DFT results

PET-OMAD-S (machine-learned potential) predicts that rhombohedral Lu2Te3 (R-3) has a conventional cell volume (hexagonal axes) of 965.9 Å³ and a number of atoms in the cell of 30. DFT-r2SCAN predicts that monoclinic CuHS (P2_1/m) has a conventional cell volume of 101.2 Å³ and a number of atoms in the cell of 6. DFT-r2SCAN gives Mg3CuZn2CdSi2 (Amm2) a volume of the conventional unit cell (18 atoms) of 308.7 Å³. DFT-PBE predicts that Te2MoO9 (P-3m1) has a conventional cell volume of 166.1 Å³, a number of formula units Z of 1 and a volume per atom of 13.84 Å³. r2SCAN+SOC gives Pb3CdS2Se2 (R3m) a volume of the conventional unit cell (hexagonal axes, Z = 3) of 631.9 Å³. DFT (LDA) gives tetragonal ordered Zr0.5Ti0.5N (P4/mmm) a volume of the conventional unit cell of 41.84 Å³ and a number of atoms in the cell of 4. MACE-MPA-0 (a learned potential that was trained on PBE), at its own relaxed structure and not DFT's gives NbNi3 (Pmmn) a cell volume V (8 atoms) of 99.68 Å³ and a volume per atom of 12.46 Å³. DFT-PBE gives TaWMo2 (Cmm2) a volume of the conventional unit cell of 131.3 Å³ and a number of formula units Z of 2. DFT-r2SCAN predicts that monoclinic InGaTlSb3 (Cc) has a unit cell volume of 808.1 Å³, a number of formula units Z of 4 and a volume per atom of 33.67 Å³. DFT-PBEsol gives monoclinic Cd2HgZnSe4 (Cm) a unit cell volume of 799.9 Å³ and a number of formula units Z of 4. GFN1-xTB (tight binding) gives monoclinic ordered InP0.875As0.125 (Cm) a volume of the unit cell of 887.8 Å³ and a number of atoms in the cell of 32. SG4 predicts that La4Zn2Al (R-3m) has a unit cell volume (hexagonal axes, Z = 3) of 575.4 Å³. DFT-r2SCAN gives tetragonal Au4Zn3 (I4/mmm) a cell volume V (Z = 2) of 227.7 Å³. DFT (LDA) predicts that monoclinic C3H3BrN2S3 (P2_1/m) has a cell volume (Z = 2) of 353.3 Å³ and a volume per atom of 14.72 Å³. MACE-MPA-0 (machine-learned potential) predicts that orthorhombic CaAg (Cmcm) has a unit-cell volume of 219.0 Å³ and a number of atoms in the cell of 8. SevenNet-0 (machine-learned potential) predicts that tetragonal PtIn2 (I4/mcm) has a unit cell volume of 257.5 Å³, a number of atoms in the cell of 12 and a volume per atom of 21.46 Å³. DFT-r2SCAN predicts that Ru2Sb2O7 (Fd-3m) has a volume of the unit cell of 1023 Å³ and a number of atoms in the cell of 88. vdW-DF3-opt2 predicts that wurtzite CdO has a cell volume V (Z = 2) of 66.35 Å³ and a volume per atom of 16.59 Å³. Stillinger-Weber (force field) gives rhombohedral ordered CdS0.375Se0.625 (R3m) a unit cell volume (hexagonal axes, 48 atoms) of 1276 Å³. DFT-PBEsol predicts that monoclinic Mg2Si3O8 (C2/m) has a volume of the conventional unit cell (26 atoms) of 236.4 Å³. vdW-DF3-opt1 gives monoclinic GaTaSe4 (P2/c) a unit cell volume of 288.1 Å³, a number of formula units Z of 2 and a volume per atom of 24.00 Å³. DFT-r2SCAN gives rhombohedral Zr6Tc3Ni13Si7 (R3m) a cell volume V (hexagonal axes, Z = 3) of 1150 Å³. r2SCAN+rVV10 predicts that D0a MoNi3 has a unit cell volume of 91.51 Å³ and a number of atoms in the cell of 8. r2SCAN+U predicts that rhombohedral BaMn2VO4(AsO4) (R3) has a unit cell volume (hexagonal axes, Z = 3) of 524.2 Å³ and a volume per atom of 13.44 Å³. SCAN gives Ba2ZrTiO6 (P4/mmm) a cell volume of 138.2 Å³, a number of atoms in the cell of 10 and a volume per atom of 13.82 Å³. DFT-PBEsol predicts that tetragonal LaPtBiO (P4/nmm) has a cell volume V (8 atoms) of 163.8 Å³. DFT-PBEsol predicts that rhombohedral Ga3Al2P2Sb3 (R3m) has a volume of the unit cell (hexagonal axes) of 752.4 Å³ and a number of formula units Z of 3. MACE-MPA-0 (machine-learned potential) predicts that hexagonal WC (P-6m2) has a unit cell volume (Z = 1) of 20.47 Å³ and a volume per atom of 10.23 Å³. PET-OMAD-S (machine-learned potential) predicts that tetragonal ZrSnO4 (I4_1/amd) has a volume of the conventional unit cell of 313.6 Å³, a number of formula units Z of 4 and a volume per atom of 13.07 Å³. PET-OMAD-S (machine-learned potential) gives tetragonal Hf4PtGa (I422) a unit cell volume (Z = 2) of 229.9 Å³ and a volume per atom of 19.15 Å³. DFT-r2SCAN predicts that cubic TiMo4S8 (F-43m) has a cell volume of 953.2 Å³ and a number of atoms in the cell of 52. PBE+D3(BJ) gives trigonal PbHg2SnO5 (P3m1) a unit cell volume of 144.4 Å³ and a number of formula units Z of 1.